Simulation summary

compound	space group	theory	result
Ba2Cu12Zn5	R-3m	r²SCAN	average Bader volume of Ba 23.4 Å3; average Bader volume of Cu 15.0 Å3; average Bader volume of Zn 13.5 Å3
terbium pyrosilicate (Tb₂Si₂O₇)	P-1	r²SCAN	average Bader volume of Tb 13.6 Å3; average Bader volume of Si 2.8 Å3; average Bader volume of O 14.2 Å3
LaRbSe₄	P4/nbm	r2SCAN+rVV10	average Bader volume of Rb 28.9 Å3; average Bader volume of La 21.4 Å3; average Bader volume of Se 32.2 Å3
Zn₂Cu₂La₂CaSi₄	Immm	r²SCAN	average Bader volume of Ca 14.0 Å3; average Bader volume of La 22.0 Å3; average Bader volume of Cu 18.9 Å3; average Bader volume of Zn 15.2 Å3; average Bader volume of Si 22.5 Å3
Sc3Pd2CuAl3	P-62m	r²SCAN	average Bader volume of Sc 11.1 Å3; average Bader volume of Pd 27.0 Å3; average Bader volume of Cu 25.0 Å3; average Bader volume of Al 13.9 Å3
Ga₂V₂Ti	P4/mbm	r²SCAN	average Bader volume of Ti 12.6 Å3; average Bader volume of V 13.1 Å3; average Bader volume of Ga 18.4 Å3
HoTlSiS₄	P2₁/m	r2SCAN+rVV10	average Bader volume of Tl 30.1 Å3; average Bader volume of Ho 15.4 Å3; average Bader volume of Si 5.3 Å3; average Bader volume of S 29.0 Å3
AlInZnY₂	P2₁/m	r²SCAN	average Bader volume of Y 18.5 Å3; average Bader volume of Zn 24.8 Å3; average Bader volume of In 35.9 Å3; average Bader volume of Al 19.9 Å3
SrNiZrS3	Cmcm	r²SCAN	average Bader volume of Sr 17.8 Å3; average Bader volume of Ni 12.4 Å3; average Bader volume of Zr 12.7 Å3; average Bader volume of S 24.5 Å3
Rh₃La₂	Fdd2	r²SCAN	average Bader volume of La 21.4 Å3; average Bader volume of Rh 21.3 Å3
CrErB₄	Pbam	r²SCAN	average Bader volume of Er 12.8 Å3; average Bader volume of Cr 9.3 Å3; average Bader volume of B 8.9 Å3
LaCo4	I4/mmm	r²SCAN	average Bader volume of La 20.2 Å3; average Bader volume of Co 14.9 Å3